According to r²SCAN, monoclinic Li3Sc(BO3)2 (P2_1/c, #14) has a stiffness coefficient c44 of 53.7 GPa, a stiffness coefficient c55 of 62.9 GPa, a stiffness coefficient c66 of 34.1 GPa, a stiffness coefficient c15 of -0.2 GPa, a stiffness coefficient c25 of 2.4 GPa and a stiffness coefficient c35 of -7.6 GPa.
At the GGA-PBEsol level, trigonal SrMn2P2 (P-3m1, #164) (on the lattice of CaMn2P2) (remark: without LO-TO splitting) shows a highest phonon wavenumber at q = 0 (without LO–TO splitting) of 438 cm⁻¹.
At the r²SCAN level, orthorhombic La3CuGe3 (Imm2, #44) shows an electron occupation of the 4s subshell per germanium atom of 1.4, an EF-referenced center of mass of the occupied Ge 4s partial DOS of -8.42 eV, an electron occupation of the 4p subshell per germanium atom of 2.9 and an EF-referenced center of mass of the occupied Ge 4p partial DOS of -2.34 eV.
At the r²SCAN+U+rVV10 level, monoclinic NaPb2MnCl8 (P2/m, #10) shows a Bader partial charge averaged over Na sites of 0.89 e, a Bader partial charge averaged over Pb sites of 1.38 e, a Bader partial charge averaged over Mn sites of 1.55 e and a Bader partial charge averaged over Cl sites of -0.65 e.
At the r²SCAN+rVV10 with HSE06 band edges level, an Al-for-Zn substitution in orthorhombic Cd2ZnSe2S (Cmc2_1, #36) (in the growth that favours it most) shows a defect formation energy of the +1 charge state for EF at the valence band edge of -1.49 eV and a defect formation energy of the 0 charge state for EF at the valence band edge of 0.52 eV.
According to r²SCAN+rVV10, a film of bct indium(101) on hexagonal holmium(10-10) has a work of separation per unit area of 2.24 J m⁻², a shortest nearest-neighbour distance across the interface of 3.11 Å and a ΔΦ (film relative to the substrate) of 0.382 eV.
At the r²SCAN+D3(BJ) level, monoclinic ZrTeS4 (P2/m, #10) shows a computed electronic band gap of 1.18 eV.
At the r²SCAN+rVV10 level, LaYHfSe5 (P21/c) shows a mass density of 6.98 g cm⁻³, an energy relative to competing phases of 16 meV/atom and a cohesive energy (E_coh) of 5.60 eV/atom.
According to r²SCAN, orthorhombic ordered Mg2.5Zn2.5Pd (Immm, #71) has a wavelength of the dip in reflectivity of 500 nm and a reflectance R(λ_dip) of 64 %.
According to r²SCAN, La3Ru2Cu4 (C2/m) has a principal EFG component Vzz at the Ru site of 3.53 ×10²¹ V/m², an asymmetry parameter of the electric field gradient at Ru of 0.24, a magnitude of CQ(Ru) of 39.3 MHz and a highest Ru NQR frequency of 11.7 MHz.
According to WC, tetragonal Zr4TiCu (P4/mmm, #123) (remark: doubtful: it includes the strain energy of another functional's geometry) has an E_form of -0.01 eV/atom.
At the r²SCAN+rVV10 level, RbOsHBr6 (P1) shows an energy above the convex hull of 55 meV/atom, a cohesive energy (E_coh) of 2.90 eV/atom, a mass density of 4.61 g cm⁻³ and a heat of formation with spin-orbit effects included of -0.612 eV/atom.
At the r²SCAN level, orthorhombic CuBe2B (Pnma, #62) shows a magnetic moment per atom of 0.00 μ_B/atom.
According to r²SCAN, hexagonal Y3Mn2C6 (P6_3/m, #176) has a stiffness coefficient c11 of 250 GPa, a stiffness coefficient c12 of 123 GPa, a stiffness coefficient c13 of 57.6 GPa, a stiffness coefficient c33 of 286 GPa and a stiffness coefficient c44 of 50.6 GPa.
At the r²SCAN level, a neutral vacant O site in orthorhombic La2ZnO4 (Pnma, #62) (site 4c at 0.25 0.25 0.04, O-rich) shows a formation energy of the unrelaxed defect of 5.03 eV and a Δμ_tot of 0.0 μ_B.
According to r²SCAN+rVV10, BiSbS3 (C2/m) has a magnitude of CQ(Sb) of 204 MHz and a highest Sb NQR frequency of 60.9 MHz.
According to r²SCAN, orthorhombic CuGa2AsSe2 (Cmc2_1, #36) has a hole effective mass along the c axis of 0.40 m0, a hole effective mass along the b axis of 1.1 m0 and a hole effective mass along the a axis of 13 m0.
According to r²SCAN, rhombohedral Rb2YZn3F12 (R-3m, #166) has a closest Zn–F contact distance of 1.93 Å, a closest Y–F contact distance of 2.18 Å and a closest Rb–F contact distance of 3.13 Å.
According to r²SCAN, cubic TiRuRhSn (F-43m, #216) has a Bader partial charge averaged over Ti sites of 1.48 e, a Bader partial charge averaged over Ru sites of -0.96 e, a Bader partial charge averaged over Rh sites of -0.97 e and a Bader partial charge averaged over Sn sites of 0.44 e.
According to r²SCAN+rVV10, amorphous Si17.5Ti8.6La6.2Zr2.1O65.6 (remark: a learned potential made the glass) has a mean Born effective charge of lanthanum of 4.12 e, a mean Born effective charge of oxygen of -2.02 e, a mean Born effective charge of silicon of 3.54 e, a mean Born effective charge of titanium of 4.23 e and a mean Born effective charge of zirconium of 4.73 e.
According to GGA-PBEsol, tetragonal MgTi2Nb (P4/mmm, #123) (remark: without LO-TO splitting) has a highest phonon wavenumber at q = 0 (without LO–TO splitting) of 279 cm⁻¹.
At the SevenNet-l3i5 (machine-learned potential) level, cubic CaPbSn2O6 (Fm-3m, #225) shows a K0 of 145 GPa.
According to r²SCAN, monoclinic Ba3Sr3As2PBr3 (Cm, #8) (+3.6% biaxial strain in the (010) plane) has a softest optical mode frequency at q = 0 (negative if unstable) of 42.90 cm⁻¹, a ⟨ε∞⟩ of 4.970 and a mean long-wavelength refractive index of 2.229.
According to r²SCAN, orthorhombic V6MoFe (Cmmm, #65) has an electron occupation of the 3d subshell per vanadium atom of 4.0, an EF-referenced center of mass of the occupied V 3d partial DOS of -1.50 eV, an electron occupation of the 4d subshell per molybdenum atom of 5.5, an EF-referenced center of mass of the occupied Mo 4d partial DOS of -2.28 eV, an electron occupation of the 3d subshell per iron atom of 6.8 and an EF-referenced center of mass of the occupied Fe 3d partial DOS of -2.20 eV.